[HISS] Hf4PtPd [P4/mmm]: unit cell volume = 116.8 Å³, number of atoms in the cell = 6, volume per atom = 19.47 Å³
[DFT (PBEsol)] Mg2ZnCd3O6 [Cm]: unit cell volume (24 atoms) = 332.6 Å³
[PET-OMat-S+D3(BJ) (machine-learned potential)] InGa2P3 [P3m1]: unit-cell volume = 131.6 Å³, number of formula units Z = 1
[PET-MAD-S 1.6 (machine-learned potential)] Au2Cd3 [R-3m] (remark: doubtful: it relaxed to a cell whose proportions differ from the given one's by over 8%): volume of the conventional unit cell (hexagonal axes) = 296.9 Å³, number of formula units Z = 3, volume per atom = 19.79 Å³
[r2SCAN meta-GGA] La2ScGe2 [P4/mbm]: conventional cell volume (10 atoms) = 262.5 Å³
[r2SCAN meta-GGA] PtSb2 (platinum diantimonide) [Pnnm]: cell volume V (6 atoms) = 142.9 Å³
[r²SCAN+rVV10] Zn2InGaO5 [P63/mmc]: unit cell volume (Z = 2) = 209.2 Å³
[r²SCAN+U] CsBaCrF6 [Imma]: conventional cell volume (36 atoms) = 676.4 Å³